Calculated properties

formula; symmetry; method; remark; result
Sr₅VSb₄ (strontium vanadium antimonide); R3; r2SCAN; -; "volume of the conventional unit cell (hexagonal axes, 180 atoms) 6064 Å³; volume per atom 33.69 Å³"
CaAsTe₃; R3̄; MACE-MPA-0+D3(BJ) (machine-learned potential); -; volume of the conventional unit cell (hexagonal axes, 30 atoms) 932.5 Å³
C17H12O5; P-1; r2SCAN+rVV10; -; volume of the conventional unit cell (68 atoms) 631.7 Å³
CdHgZn₄S₆ (cadmium mercury zinc sulfide); P3m1; PET-OMat-S (machine-learned potential); -; "volume of the conventional unit cell 266.7 Å³; number of formula units Z 1"
CuS2Cl; C2221; HSE06+D3; doubtful: it relaxed to a cell whose proportions differ from the given one's by over 8%; "volume of the conventional unit cell 370.2 Å³; number of atoms in the cell 16"
Cu₂MgSn₃S₈ (copper magnesium tin sulfide); R3̄m; r2SCAN+rVV10; -; "volume of the conventional unit cell (hexagonal axes) 842.1 Å³; number of formula units Z 3; volume per atom 20.05 Å³"
W₃Ru₃P₂ (tungsten ruthenium phosphide); Pm; LDA; -; volume of the conventional unit cell (8 atoms) 111.7 Å³
Sc₄AlSeS₂; P2/m; HSE12s; -; "volume of the conventional unit cell (8 atoms) 154.5 Å³; volume per atom 19.31 Å³"
CdZn₂BeTe₄ (cadmium zinc beryllium telluride); I4̄2m; r2SCAN+rVV10; -; "volume of the conventional unit cell 448.5 Å³; number of formula units Z 2"
Xe; Fm-3m; r2SCAN+D3(BJ); -; "volume of the conventional unit cell (4 atoms) 245.0 Å³; volume per atom 61.24 Å³"
Sr₃Sc₂O₅I₂; I4/mmm; r2SCAN+rVV10; -; volume of the conventional unit cell (24 atoms) 470.6 Å³
Ba₃Fe₂Sn₇ intermetallic; Cmmm; r2SCAN; -; "volume of the conventional unit cell 693.6 Å³; number of formula units Z 2"
Pb6HgSTe6; R3m; PBEsol; -; "volume of the conventional unit cell (hexagonal axes) 1314 Å³; number of formula units Z 3"
RbBa₂Mg₂F₉ (rubidium barium magnesium fluoride); R3m; r2SCAN; -; "volume of the conventional unit cell (hexagonal axes) 603.1 Å³; number of formula units Z 3; volume per atom 14.36 Å³"
Ca₃HgTi₄O₁₂ (calcium mercury titanium oxide); P4₂mc; r2SCANh; -; "volume of the conventional unit cell 446.0 Å³; number of formula units Z 2"
SrPbO₂ (strontium lead oxide); Cc; r2SCAN+rVV10; -; "volume of the conventional unit cell 280.0 Å³; number of formula units Z 4"
SrPbO₃ (strontium metaplumbate); Imma; AM05; -; volume of the conventional unit cell (20 atoms) 298.1 Å³
Mg₄ZnCdO₆ (magnesium zinc cadmium oxide); Pm; PBEsol; -; "volume of the conventional unit cell 121.2 Å³; number of atoms in the cell 12; volume per atom 10.10 Å³"
BiTaO₄ (bismuth orthotantalate); P4̄m2; PET-OMAD-S (machine-learned potential); -; "volume of the conventional unit cell 72.51 Å³; number of formula units Z 1"
MnFe₂ intermetallic; C2/m; r2SCAN; -; volume of the conventional unit cell (Z = 4) 147.7 Å³
SrZnAsH; R-3m; r2SCAN; -; "volume of the conventional unit cell (hexagonal axes, Z = 6) 475.8 Å³; volume per atom 19.82 Å³"
Na₂Mn₃S₄ (sodium manganese sulfide); Cm; r2SCAN+rVV10; -; volume of the conventional unit cell (18 atoms) 380.9 Å³
Ir3Zn; Pmmm; r2SCAN; -; "volume of the conventional unit cell 56.10 Å³; number of formula units Z 1; volume per atom 14.03 Å³"
MgInCl₃ (magnesium indium chloride); Pm3̄m; HSE06; -; "volume of the conventional unit cell 123.8 Å³; number of formula units Z 1"